Simulation summary

Q: What does r2SCAN give for Mn2Ni9Ga [P4/mmm]?
A: The magnetic moment per atom is 1.00 μ_B/atom.

Q: What does r2SCAN give for SrAgSi2 [Cmcm]?
A: The ΔHf is -0.35 eV atom⁻¹.

Q: What does r2SCAN give for CaTi(SO₄)₃ [R3c]?
A: The ΔE_hull is 0.0 meV atom⁻¹, the cohesive energy per atom is 4.98 eV atom⁻¹ and the theoretical density is 2.52 g/cm³.

Q: What does HSE06+SOC give for Cd₂OSe [I-42d]?
A: The ratio of electrical conductivity to relaxation time at 600 K without doping is 0.0025 ×10¹⁸ per Ω m s and the ratio of electrical conductivity to relaxation time at 900 K without doping is 0.067 ×10¹⁸ per Ω m s.

Task: estimate the r²SCAN+rVV10 with dielectric-dependent hybrid r²SCAN band edges result for I-42d CdSiAs2(110) on I-42d MgGeP2(110) (remark: not checked against measurements).
Answer: valence-band offset (CdSiAs₂ minus MgGeP₂) 0.68 eV and conduction-band offset (CdSiAs₂ minus MgGeP₂) -0.05 eV

Task: estimate the r²SCAN+U result for Ba₂VO(PO₄)₂ [C2/c] (at 300 K).
Answer: 50% quantile of the κL-weighted phonon frequency distribution 49 cm⁻¹ and 90% quantile of the κL-weighted phonon frequency distribution 398 cm⁻¹

Q: What does r2SCAN give for Mg₂FeTi₃N₆ [P2₁/m]?
A: The magnetic moment per atom is 0.00 μ_B/atom.

Q: What does r²SCAN+rVV10 give for SrTeSe₂ [Pm]?
A: The electron band mass is 0.29 m0.

Task: estimate the r2SCAN result for LiBeB₁₄ [Imma].
Answer: lightness in the CIE L*a*b* color space 46, CIELAB a* 3, b* -11 and C*ab 12

Task: estimate the HSE06 result for CuPt₂S₄ [P2/m].
Answer: computed band gap 0.90 eV

Q: What does r2SCAN give for Ba4MgZn3 [P4/mmm]?
A: The electric field gradient (EFG) Vzz at barium nuclei is -0.35 ×10²¹ V/m², the Ba-site field-gradient asymmetry parameter is 0.65, the Ba quadrupolar coupling magnitude is 1.97 MHz, the highest Ba NQR frequency is 1.05 MHz, the electric field gradient (EFG) Vzz at magnesium nuclei is -0.14 ×10²¹ V/m² and the Mg-site field-gradient asymmetry parameter is 0.00.

Q: What does r²SCAN+rVV10 give for CaSn3S4 [Pm]?
A: The computed direct gap Eg,dir with spin-orbit coupling included is 0.63 eV.

Task: estimate the r²SCAN+rVV10 result for RbCe2CuS4 [Cmcm].
Answer: ΔE_hull 0.0 meV atom⁻¹, cohesive energy per atom 5.15 eV atom⁻¹ and theoretical density 4.56 g/cm³

Task: estimate the PBEsol result for SrRuGa₃ [I4mm].
Answer: ΔHf -0.31 eV atom⁻¹

Task: estimate the PBEsol result for Mg₆Bi₂N(111) [Fm-3m] (20.8 Å film).
Answer: vacuum work function 3.58 eV

Task: estimate the r2SCAN result for CrMn₃Ir₁₂ [P4/mmm].
Answer: magnitude of the spin contribution to the chromium magnetic moment in the presence of SOC 2.17 μB, magnitude of the spin contribution to the manganese magnetic moment in the presence of SOC 3.42 μB and net spin magnetic moment including spin–orbit interaction 3.83 μB per formula unit

Q: What does r2SCAN give for BaSrPdSi₃ [Fmmm]?
A: The wavelength of the dip in R(λ) is 480 nm and the reflectivity at the bottom of the spectral dip is 32 %.

Q: What does r²SCAN+rVV10 give for Sr₄Sb₂O [P2₁/m]?
A: The stiffness coefficient c46 is -3.9 GPa.

Q: What does r²SCAN+SOC give for p-type conduction in Hf₂N₂Se [P6₃/mmc] (remark: The undoped crystal's own electrons and holes change the coefficient by 10 μV/K or more up to 10¹⁸ per cm³ at 900 K, and the second set's often at heavier doping and lower temperature too. Those values hang on the gap, and on giving electrons and holes the same relaxation time. r2SCAN usually makes a gap too narrow)?
A: The (PF/τ)_max (300 K, abs(S) ≥ 100 μV/K) is 4.7 ×10¹⁰ W/(m K² s).

Task: estimate the r2SCAN result for Rh₅Zn [P4/mmm].
Answer: V/N 13.6 Å^3/atom

Task: estimate the r²SCAN+rVV10 with HSE06 band edges result for an oxygen substitutional on tellurium in BaTe₃ [P-42₁m] (site 4e at 0.2 0.7 0.5) (remark: further charges may be stable).
Answer: (+2/0) defect level above the top of the valence band 0.17 eV, (+2/0) defect level below the bottom of the conduction band 1.32 eV, (0/−2) defect level above the top of the valence band 1.10 eV and (0/−2) defect level below the bottom of the conduction band 0.39 eV

Q: What does r2SCAN give for Pt₅AuZn₆ [Cmmm]?
A: The ε2 at 0.5 eV excluding the intraband (Drude) term is 16, the ε2 at 0.75 eV excluding the intraband (Drude) term is 13, the ε2 at 1 eV excluding the intraband (Drude) term is 14, the ε2 at 1.25 eV excluding the intraband (Drude) term is 16, the ε2 at 1.5 eV excluding the intraband (Drude) term is 14 and the ε2 at 2 eV excluding the intraband (Drude) term is 12.

Q: What does Boltzmann equation in r²SCAN+rVV10 give for MgSnP2 [I-42d]?
A: The r2SCAN BTE coherent share of κ_lat at room temperature is 0.71 %, the lattice thermal conductivity anisotropy κ_max/κ_min at room temperature (dispersion-corrected r2SCAN) is 1.13, the lowest directional κL at room temperature (r2SCAN+vdW) is 17.92 W/m·K, the mean relative phonon linewidth at room temperature (dispersion-corrected r2SCAN) is 0.8 % and the directionally averaged lattice thermal conductivity κL at room temperature from the r2SCAN phonon BTE is 18.70 W/m·K.

Q: What does r2SCAN give for full-Heusler Rh₂MnSi?
A: The PDOS(EF) of rhodium 4d orbitals per eV per atom of Rh is 0.29, the PDOS(EF) of manganese 3d orbitals per eV per atom of Mn is 0.095 and the PDOS(EF) of silicon 3p orbitals per eV per atom of Si is 0.24.

Task: estimate the HSE06 result for an oxygen-site vacancy in CaV₂O₆ [C2/m] (site 4i at 0.09 0 0.73) (remark: further charges may be stable).
Answer: (+2/+1) defect level above the top of the valence band 1.92 eV and (+2/+1) defect level below the bottom of the conduction band 2.58 eV

Task: estimate the r²SCAN+U+rVV10 result for CuRh2F11 [Iba2].
Answer: ΔE_hull 67 meV atom⁻¹ and theoretical density 4.15 g/cm³

Task: estimate the r²SCAN+rVV10 result for SrPt₂SnBi [P2₁/m].
Answer: mean Bader effective charge QB of Sr 1.45 e, mean Bader effective charge QB of Pt -1.16 e, mean Bader effective charge QB of Sn 0.65 e and mean Bader effective charge QB of Bi 0.21 e

Task: estimate the MACE-MPA-0+D3(BJ) (machine-learned potential) result for CdHgZn₅Se₇ [R3m].
Answer: B0 58 GPa

Task: estimate the PBEsol result for Sr4SeTe3 [Cmmm].
Answer: hole effective mass (harmonic mean over directions) 0.365 m0

Task: estimate the r2SCAN result for Na₂ScPuO₆ [R-3].
Answer: magnitude of the spin contribution to the plutonium magnetic moment in the presence of SOC 1.06 μB

Task: estimate the HSE06 result for La on Hf's site next to La on Hf's site in HfZrO4 [Pc] (an ordered alloy) (remark: the host may rearrange around La_Hf–La_Hf(+2); La_Hf–La_Hf can rearrange into a lower defect).
Answer: metastable (+2/+1) defect level above the top of the valence band 0.54 eV and metastable (+2/+1) defect level below the bottom of the conduction band 5.04 eV

Q: What does r2SCAN give for Ni₅Ir [P-62m]?
A: The mean on-site interatomic force constant (IFC) for Ni is 145 N/m and the mean on-site interatomic force constant (IFC) for Ir is 245 N/m.